First-principles data

orthorhombic Mn5GeSi2 (space group Amm2, #38) by r²SCAN (remark: metallic, and in good metals electrons carry most of the heat) -> bulk over shear modulus 1.74, longitudinal sound speed 6.23 km/s, transverse sound speed 3.55 km/s, mean sound speed 3.95 km/s, Debye temperature 499 K, minimum lattice thermal conductivity 1.3 W/(m K)
tetragonal Ag2MgGeO4 (space group I-4, #82) by r2SCAN + SOC (remark: The undoped crystal's own electrons and holes change the coefficient by 10 μV/K or more up to 10¹⁸ per cm³ at 600 K and up to 10²⁰ at 900 K, and the second set's often at heavier doping and lower temperature too. Those values, of which some even have their sign reversed, hang on the gap, and on giving electrons and holes the same relaxation time. r2SCAN usually makes a gap too narrow. HSE06 gives these bands a gap of 1.93 eV) -> undoped Seebeck coefficient (600 K) -530 μV/K, undoped Seebeck coefficient (900 K) -367 μV/K
orthorhombic Sr2MgAl2 (space group Immm, #71) by r²SCAN -> site moments (Mg) 0.03 μB
ZrSe3 (space group Cmcm) by HSE06 + SOC -> undoped carriers of each sign (600 K) 1.6e+16 per cm³, undoped carriers of each sign (900 K) 5.8e+17 per cm³
L21 Co2VAl, neutral vacant vanadium site (Va_V), V-rich conditions by r²SCAN (remark: ends as Co on V's site beside a vacancy of Co) -> unrelaxed formation energy 3.79 eV, change of net moment -2.7 μB
monoclinic Mg2ZnS3 (space group Cc, #9) by r2SCAN+rVV10 -> shear modulus 24 GPa, Young's modulus 64 GPa
InGaAsP (space group R3m), temperature: 600, bands: hse06, carriers: holes, doping: 19 by r2SCAN's bands fitted to HSE06's (without spin-orbit coupling) -> band gap of the bands used, in HSE06 0.84 eV
Zr4CuAl (space group I422) by r²SCAN -> states at the Fermi level 0.68 per eV per atom
orthorhombic V5Ir (space group Cmmm, #65), biaxially strained by +1.5% in the (100) plane by TM -> density of states within about 0.2 eV of the Fermi level 0.841 states/eV per atom
vanadium aluminum carbide MAX phase, biaxially strained by -1.5% in the (11-20) plane by MACE-MPA-0 (machine-learned potential) -> energy relative to the unstrained cell 5.854 meV/atom, mean in-plane stress, positive in tension -5.245 GPa
monoclinic Li2ZrGeSe4 (space group P2/m, #10) by r²SCAN -> volume 21.2 Å³/atom
LaRhO3 (space group Pnma), Cl on O's site, site 8d at 0.2 0.55 0.7 by r2SCAN with HSE06 band edges -> zero phonon line (hole capture at charge 0) 1.64 eV, relaxation energy (hole capture at charge 0) 0.23 eV, mean phonon energy (hole capture at charge 0) 45 meV, lower bound on the Huang Rhys factor (hole capture at charge 0) 5.1, emission peak if radiative (hole capture at charge 0) 1.41 eV
tetragonal LaPt3As (space group P4/nmm, #129) by r²SCAN -> states at the Fermi level 0.36 per eV per atom
tetragonal zinc tetrafluoroberyllate (ZnBeF4) (space group I-4, #82) by r2SCAN shifted to the HSE06 gap -> onset of direct absorption at 1 per μm 8.26 eV, theoretical onset above band gap 0.16 eV, onset of direct absorption at 10 per μm 9.05 eV, direct absorption at 589 nm 0.00 per μm, efficiency of an ideal solar cell 0.5 μm thick by direct absorption 0.0 %
monoclinic CsScSnS4 (space group C2/m, #12) by HSEsol -> energy of formation -1.36 eV/atom
K6OSe2 (space group P-3m1) by r²SCAN -> energy of formation -1.25 eV/atom